Crystal, Space group, Theory, Result
orthorhombic FeNdO3, -, B3LYP, cell volume 244.4 Å³; number of atoms in the cell 20
AlWRuC, P-6m2, GGA-PBEsol, cell volume V (8 atoms) 96.85 Å³
B2Ba2O5, P-1, r²SCAN, conventional cell volume 283.9 Å³; number of atoms in the cell 18
Hf2MoPt, P4/mmm, PET-OMAD-S (machine-learned potential), volume of the unit cell 70.87 Å³; number of atoms in the cell 4
Fe2O11Si4, P-1, r²SCAN+U+rVV10, unit cell volume (17 atoms) 232.1 Å³; volume per atom 13.65 Å³
Be12C10Ta3, Pmm2, r²SCAN, unit cell volume 196.5 Å³; number of atoms in the cell 25
O3RbW, Pm-3m, GGA-PBEsol, volume of the unit cell 61.88 Å³; number of formula units Z 1; volume per atom 12.38 Å³
Be17Zr2, R-3m, r²SCAN+rVV10, unit-cell volume (hexagonal axes) 534.7 Å³; number of formula units Z 3
Au, Fm-3m, "PBEsol, at 300 K with vibrations, on the crystal relaxed again in that", unit cell volume 68.96 Å³; number of atoms in the cell 4; volume per atom 17.24 Å³
HfSe6Zr2, P-31c, PET-MAD-S 1.6+D3(BJ) (machine-learned potential), cell volume (Z = 2) 454.5 Å³; volume per atom 25.25 Å³
CuGa3Mg3, C2/m, r²SCAN, unit-cell volume (Z = 4) 510.2 Å³; volume per atom 18.22 Å³
AuZn4Al5, Cm, PET-OMat-S (machine-learned potential), cell volume V 352.2 Å³; number of formula units Z 2; volume per atom 17.61 Å³
Cu2Al2SeSTe2, C2, GGA-PBEsol, unit cell volume 368.5 Å³; number of atoms in the cell 16
GaPd4Sc2Zn, P4/mmm, GGA-PBEsol, conventional cell volume (8 atoms) 124.0 Å³
GePbSn2, P3m1, GGA-PBEsol, volume of the conventional unit cell (4 atoms) 132.6 Å³
ScBiAl2O6, R3, SG4, "unit cell volume (hexagonal axes, 30 atoms) 310.1 Å³"
Au2LaNi3, P6/mmm, r²SCAN, conventional cell volume (Z = 1) 101.3 Å³
CaI6K2Pb, Fm-3m, r²SCAN, cell volume 1948 Å³; number of formula units Z 4; volume per atom 48.69 Å³
alpha-SeSn, -, r²SCAN+rVV10, volume of the conventional unit cell 217.4 Å³; number of atoms in the cell 8; volume per atom 27.18 Å³
cubic SrMoO3, Pm-3m, r²SCAN, volume of the unit cell 63.30 Å³; number of formula units Z 1; volume per atom 12.66 Å³
GdAgHg7Cd3Te4Se8, P1, r²SCAN+rVV10, unit cell volume (24 atoms) 743.3 Å³; volume per atom 30.97 Å³
HfMoSi4Ti2, Pmm2, PET-OMat-S (machine-learned potential), conventional cell volume 124.5 Å³; number of formula units Z 1; volume per atom 15.56 Å³
Zr4TiIn, P4/mmm, HSE, unit-cell volume 132.3 Å³; number of atoms in the cell 6; volume per atom 22.06 Å³
Hf2N2Se, P-3m1, GGA-PBEsol, unit cell volume 73.47 Å³; number of atoms in the cell 5